Calculations on Tl3Co(NO2)6 (space group Fm-3) with r2SCAN+U yield an asymmetry parameter of the electric field gradient at O of 0.60, a modulus of the oxygen nuclear quadrupole coupling e²Qq/h of 12.8 MHz and a highest ν_NQR(O) of 3.60 MHz.
With r2SCAN meta-GGA, we obtain for LaHfPt2Al (space group I-4m2) a B_0 of 126 GPa.